First-principles data

Q: What does r²SCAN give for orthorhombic Ag5Zn6 in Immm, orthorhombic?
A: The lightness (L*) is 87, the CIELAB a* (+ red, − green) is 5, the b* (CIELAB color) is 0.00 and the chroma in the CIE L*a*b* colour space is 5.